DFT results

At the r2SCAN level, the thallium manganese iron selenide TlMnFeSe3 [C2221, No. 20] shows a maximum local magnetic moment of 3.77 μ_B, a saturation magnetic polarisation J_s of 0.00 T and an energy advantage of parallel spin alignment over the best alternative arrangement of -471.1 meV per magnetic atom.
According to r2SCAN, VReMn [I4mm] has a maximum local magnetic moment of 3.01 μ_B, a saturation magnetic polarisation J_s of 0.00 T, an abs((N_↑ − N_↓)/(N_↑ + N_↓)) at E_F of 0.0 % and an energy advantage of parallel spin alignment over the best alternative arrangement of -116 meV per magnetic atom.
According to r2SCAN+rVV10, K2OsBr4F2 [I4/mmm, No. 139] has a maximum local magnetic moment of 0.95 μ_B, a saturation magnetic polarisation J_s of 0.00 T and an energy advantage of parallel spin alignment over the best alternative arrangement of -6 meV per magnetic atom.
At the r2SCAN level, chalcocyanite (copper sulfate) shows a maximum local magnetic moment of 0.71 μ_B, a saturation magnetic polarisation J_s of 0.00 T and an energy advantage of parallel spin alignment over the best alternative arrangement of -15 meV per magnetic atom. In the lab, it shows an ordered moment of 0.83 μB (for Cu, 4.2 K).
According to r2SCAN+U, tephroite (manganese orthosilicate) has a maximum local magnetic moment of 4.26 μ_B, a saturation magnetic polarisation J_s of 0.00 T and an energy advantage of parallel spin alignment over the best alternative arrangement of -23 meV per magnetic atom. As measured, it has an ordered moment of 5 μB (orthorhombic, for Mn, 4.2 K).
At the r2SCAN+U level, LiNi2CrO4 [P2/m] (remark: the magnetic order is undecided) shows a maximum local magnetic moment of 2.51 μ_B, a saturation magnetic polarisation J_s of 1.15 T and an energy advantage of parallel spin alignment over the best alternative arrangement of 0.0 meV per magnetic atom.
At the r2SCAN level, V4CN3 [Pm-3m, No. 221] shows a maximum local magnetic moment of 1.28 μ_B, a saturation magnetic polarisation J_s of 0.00 T and an abs((N_↑ − N_↓)/(N_↑ + N_↓)) at E_F of 0.0 %.
According to r2SCAN, the lead copper ruthenium oxide Pb4Cu3RuO12 [R3, No. 146] has a maximum local magnetic moment of 1.27 μ_B, a saturation magnetic polarisation J_s of 0.01 T and an abs((N_↑ − N_↓)/(N_↑ + N_↓)) at E_F of 26 %.
According to r2SCAN, the potassium nickel arsenide KNiAs [Pnma, No. 62] has a maximum local magnetic moment of 0.27 μ_B, a saturation magnetic polarisation J_s of 0.07 T, an abs((N_↑ − N_↓)/(N_↑ + N_↓)) at E_F of 29 % and an energy advantage of parallel spin alignment over the best alternative arrangement of 0.0 meV per magnetic atom.
At the r2SCAN level, the manganese aluminum boride Mn4AlB4 [Immm, No. 71] shows a maximum local magnetic moment of 2.40 μ_B, a saturation magnetic polarisation J_s of 0.00 T, an abs((N_↑ − N_↓)/(N_↑ + N_↓)) at E_F of 0.0 % and an energy advantage of parallel spin alignment over the best alternative arrangement of -12 meV per magnetic atom.
According to r2SCAN, the strontium titanium vanadium oxide Sr2TiVO6 [P4/mmm, No. 123] has a maximum local magnetic moment of 0.76 μ_B, a saturation magnetic polarisation J_s of 0.10 T, an abs((N_↑ − N_↓)/(N_↑ + N_↓)) at E_F of 100 % and an energy advantage of parallel spin alignment over the best alternative arrangement of 7 meV per magnetic atom.
According to r2SCAN, the scandium titanium oxide ScTiO3 [R32, No. 155] (remark: the magnetic order is undecided) has a maximum local magnetic moment of 0.63 μ_B, a saturation magnetic polarisation J_s of 0.21 T and an energy advantage of parallel spin alignment over the best alternative arrangement of 2 meV per magnetic atom.